DFT results

Ti2I3Br in Pmn21 by r²SCAN+U+rVV10 → CB effective mass mn* within the layers 3.1 m0, density of states effective mass for electrons 4.3 m0, conduction band effective density of states Nc at room temperature 2.2e+20 cm^-3, spacing of the two lowest conduction bands in the spin channel of the CBM 0.01 eV, mh 7.7 m0, intralayer hole effective mass 5.2 m0